Computed values

tetragonal HfRhIr2 (space group P4/mmm) / r2SCAN meta-GGA / CIE 1976 lightness: 77 / CIE 1976 a* coordinate: 3 / color parameter b*: 6 / C* (CIELAB color): 6
LaVSi3 (space group P63/mmc) / r2SCAN meta-GGA / plasma energy: 1.06 eV / Fermi velocity vF (rms): 2.53 ×10⁵ m/s / product of electrical resistivity ρ and carrier mean free path λ: 115 ×10⁻¹⁶ Ω m² / minimum unscreened plasma frequency: 0.90 eV / highest plasma frequency ωp in any direction: 1.13 eV / ρλ product along the best axis: 104 ×10⁻¹⁶ Ω m²
rhombohedral Y3Fe7Cu2 (space group R-3m) / r2SCAN meta-GGA / orbital-resolved DOS at EF for Y 4d (eV⁻¹ per Y atom): 0.62 / orbital-resolved DOS at EF for Fe 3d (eV⁻¹ per Fe atom): 0.64 / orbital-resolved DOS at EF for Cu 3d (eV⁻¹ per Cu atom): 0.17
triclinic C9H16B9CoP2 (space group P-1) / r²SCAN+rVV10 / elastic stiffness constant C45: 0.2 GPa / elastic stiffness constant C46: -1.1 GPa / elastic stiffness constant C56: 1.4 GPa